Calculated properties

r2SCAN gives PtRh5Se8 (F-43m) (remark: elastically unstable) an elastic constant (C11) of 115 GPa, an elastic constant (C12) of 123 GPa and an elastic constant (C44) of 30.0 GPa.
r2SCAN predicts that YMnAl11 (C2/m) has an elastic constant (C46) of -5.2 GPa.
r²SCAN+rVV10 gives C8H9NO5S (P-1) an elastic constant (C11) of 17.4 GPa, an elastic constant (C12) of 8.6 GPa, an elastic constant (C13) of 9.4 GPa, an elastic constant (C22) of 27.8 GPa, an elastic constant (C23) of 14.8 GPa and an elastic constant (C33) of 36.5 GPa.
r2SCAN gives Pd2HfIn (Fm-3m) an elastic constant (C11) of 181 GPa, an elastic constant (C12) of 149 GPa and an elastic constant (C44) of 68.6 GPa.
r2SCAN predicts that Y3Fe2Si4 (C2/m) has an elastic constant (C44) of 59.6 GPa, an elastic constant (C55) of 61.6 GPa, an elastic constant (C66) of 84.0 GPa, an elastic constant (C15) of 15.0 GPa, an elastic constant (C25) of 2.7 GPa and an elastic constant (C35) of -14.4 GPa.
r2SCAN gives TiCoIr2 (P4/mmm) an elastic constant (C11) of 344 GPa, an elastic constant (C12) of 194 GPa, an elastic constant (C13) of 217 GPa, an elastic constant (C33) of 359 GPa, an elastic constant (C44) of 170 GPa and an elastic constant (C66) of 208 GPa.
r2SCAN gives Rb4B9S9 (P-1) an elastic constant (C45) of -2.0 GPa, an elastic constant (C46) of 0.7 GPa and an elastic constant (C56) of -0.7 GPa.
r2SCAN gives NaScP2S6 (Fdd2) an elastic constant (C11) of 15.4 GPa, an elastic constant (C12) of 11.1 GPa, an elastic constant (C13) of 11.3 GPa, an elastic constant (C22) of 26.9 GPa, an elastic constant (C23) of 15.0 GPa and an elastic constant (C33) of 62.7 GPa.
r²SCAN+rVV10 gives C4H5F2NO2 (P21/c) an elastic constant (C11) of 35.2 GPa, an elastic constant (C12) of 14.9 GPa, an elastic constant (C13) of 8.7 GPa, an elastic constant (C22) of 23.4 GPa, an elastic constant (C23) of 9.7 GPa and an elastic constant (C33) of 26.1 GPa.
r²SCAN+U gives SrFeIrO5 (P-1) an elastic constant (C11) of 168 GPa, an elastic constant (C12) of 80.3 GPa, an elastic constant (C13) of 70.1 GPa, an elastic constant (C22) of 186 GPa, an elastic constant (C23) of 74.8 GPa and an elastic constant (C33) of 193 GPa.
r2SCAN gives CaLaRu2Si4 (Pm) an elastic constant (C11) of 225 GPa, an elastic constant (C12) of 89.6 GPa, an elastic constant (C13) of 68.5 GPa, an elastic constant (C22) of 174 GPa, an elastic constant (C23) of 80.5 GPa and an elastic constant (C33) of 210 GPa.
r2SCAN gives KAl(SeO4)2 (P-3) an elastic constant (C11) of 97.2 GPa, an elastic constant (C12) of 8.9 GPa, an elastic constant (C13) of 15.1 GPa, an elastic constant (C33) of 24.8 GPa, an elastic constant (C44) of 22.4 GPa and an elastic constant (C14) of 1.5 GPa.
r2SCAN predicts that La2NiSi2 (C2/m) has an elastic constant (C46) of -5.8 GPa.
r2SCAN predicts that Ba2CaPtO6 (Fm-3m) has an elastic constant (C11) of 241 GPa, an elastic constant (C12) of 60.3 GPa and an elastic constant (C44) of 50.6 GPa.
r2SCAN gives PrMg2Ni9 (R-3m) an elastic constant (C11) of 229 GPa, an elastic constant (C12) of 106 GPa, an elastic constant (C13) of 86.6 GPa, an elastic constant (C33) of 268 GPa, an elastic constant (C44) of 66.6 GPa and an elastic constant (C14) of 10.6 GPa.
r²SCAN+rVV10 predicts that C12H8CuN4O2 (P21) has an elastic constant (C11) of 22.5 GPa, an elastic constant (C12) of 9.4 GPa, an elastic constant (C13) of 27.0 GPa, an elastic constant (C22) of 19.4 GPa, an elastic constant (C23) of 10.5 GPa and an elastic constant (C33) of 68.9 GPa.
r2SCAN gives TbIr2Si2 (I4/mmm) an elastic constant (C11) of 337 GPa, an elastic constant (C12) of 149 GPa, an elastic constant (C13) of 105 GPa, an elastic constant (C33) of 314 GPa, an elastic constant (C44) of 111 GPa and an elastic constant (C66) of 157 GPa.
r2SCAN gives YAg7Al5 (Imm2) an elastic constant (C11) of 166 GPa, an elastic constant (C12) of 61.8 GPa, an elastic constant (C13) of 59.5 GPa, an elastic constant (C22) of 180 GPa, an elastic constant (C23) of 63.0 GPa and an elastic constant (C33) of 196 GPa.
r2SCAN predicts that YMgPtAu (F-43m) has an elastic constant (C11) of 138 GPa, an elastic constant (C12) of 86.9 GPa and an elastic constant (C44) of 11.8 GPa.
r2SCAN predicts that Pt2SbS4 (I41/a) has an elastic constant (C11) of 134 GPa, an elastic constant (C12) of 62.7 GPa, an elastic constant (C13) of 55.1 GPa, an elastic constant (C33) of 219 GPa, an elastic constant (C44) of 39.1 GPa and an elastic constant (C66) of 35.2 GPa.
r2SCAN predicts that Hf3Pd4Sb4 (I-42m) has an elastic constant (C11) of 163 GPa, an elastic constant (C12) of 92.9 GPa, an elastic constant (C13) of 91.1 GPa, an elastic constant (C33) of 163 GPa, an elastic constant (C44) of 53.2 GPa and an elastic constant (C66) of 60.0 GPa.
r2SCAN gives PtCu6Au (P4/mmm) an elastic constant (C11) of 228 GPa, an elastic constant (C12) of 148 GPa, an elastic constant (C13) of 152 GPa, an elastic constant (C33) of 225 GPa, an elastic constant (C44) of 92.9 GPa and an elastic constant (C66) of 88.8 GPa.
r²SCAN+rVV10 gives Ca(SCN)2·4H2O (P3221) an elastic constant (C11) of 36.5 GPa, an elastic constant (C12) of 23.1 GPa, an elastic constant (C13) of 16.4 GPa, an elastic constant (C33) of 35.7 GPa, an elastic constant (C44) of 14.1 GPa and an elastic constant (C14) of -0.6 GPa.
r2SCAN predicts that Co13Ga3 (Amm2) has an elastic constant (C44) of 145 GPa, an elastic constant (C55) of 125 GPa and an elastic constant (C66) of 137 GPa.